Computed values

crystal	symmetry	functional	minimum optical phonon frequency ω_min at the Γ point (imaginary modes negative) [cm-1]
MnCoIrSn	No. 47	GGA-PBEsol	101.7